Crystal & Symmetry & Functional & Curie temperature [K] & Mean field temperature [K] & Curie Weiss temperature [K] & Magnon bandwidth [meV] \\
\hline
BaRh(PO$_{4}$)$_{2}$ & #12 & r2SCAN meta-GGA & 77 & 160 & 160 & 150 \\